Calculated properties

- Ni₃AuSn₂ (P3̄m1): PBEsol cell volume V 87.50 Å³, number of formula units Z 1
- Mo₃Al₅ (Pmmm): MACE-MPA-0 (machine-learned potential) (remark: doubtful: it relaxed to a cell whose proportions differ from the given one's by over 8%) cell volume V 120.7 Å³, number of formula units Z 1
- Tl₂VCl₃F₃ (Fmm2): r²SCAN cell volume V 819.5 Å³, number of formula units Z 4, volume per atom 22.76 Å³
- Cu2ZrSe3 (C2/m): r2SCAN+rVV10 cell volume V 497.8 Å³, number of formula units Z 4, volume per atom 20.74 Å³
- Y₂Cu₂Te (P6̄m2): PET-OMat-S (machine-learned potential) cell volume V 116.7 Å³, number of atoms in the cell 5, volume per atom 23.33 Å³
- Cr₅Ge₃ (I4/mcm): r2SCAN+rVV10 cell volume V (Z = 4) 462.4 Å³, volume per atom 14.45 Å³
- BaY₂Si₃O₁₀ (P2₁/m): PBE0 cell volume V (32 atoms) 435.8 Å³
- CaPdF4 (I4/mcm): r²SCAN cell volume V 321.8 Å³, number of atoms in the cell 24
- Cd₄SSe₃ (Cm): SevenNet-l3i5 (machine-learned potential) cell volume V 464.1 Å³, number of formula units Z 2
- Sr2ZnAs2 (P3m1): r²SCAN cell volume V 148.2 Å³, number of formula units Z 1
- LaIr₃GeSi (P6/mmm): PBEsol cell volume V 203.6 Å³, number of formula units Z 2, volume per atom 16.97 Å³
- KPN2 (Fd-3m): vdW-DF-cx cell volume V 424.0 Å³, number of formula units Z 8
- HfCo₂Ag (P4/mmm): r2SCAN+rVV10 cell volume V (4 atoms) 55.85 Å³
- ordered AlP₀.₈As₀.₂ (Imm2): PBEsol cell volume V 418.2 Å³, number of atoms in the cell 20
- Zn₅S₄Te (I4̄): HSE06 cell volume V 430.9 Å³, number of formula units Z 2
- RuMo4Ni (P3m1): PBEsol cell volume V 86.43 Å³, number of atoms in the cell 6, volume per atom 14.40 Å³
- RaHfN₂ (P4/nmm): r²SCAN cell volume V 149.9 Å³, number of atoms in the cell 8, volume per atom 18.74 Å³
- LiPbPuO₅ (C2/c): r²SCAN cell volume V (32 atoms) 486.7 Å³, volume per atom 15.21 Å³
- LaPtI (P3̄m1): r2SCAN+D3(BJ) cell volume V (Z = 2) 194.6 Å³, volume per atom 32.43 Å³
- Mg6InAl (P4/mmm): optB88-vdW cell volume V 173.4 Å³, number of formula units Z 1, volume per atom 21.67 Å³
- ordered Cd₀.₂₅Hg₀.₅Zn₀.₂₅S (Amm2): PBEsol cell volume V 378.2 Å³, number of atoms in the cell 16
- SrNi₂Ge₂ (I4/mmm): PBE cell volume V (10 atoms) 182.5 Å³
- double perovskite Cs₂TlAgBr₆: optB86b-vdW cell volume V 1368 Å³, number of atoms in the cell 40
- Pb2SnTiO6 (P4/mmm): SevenNet-0 (machine-learned potential) cell volume V (Z = 1) 133.1 Å³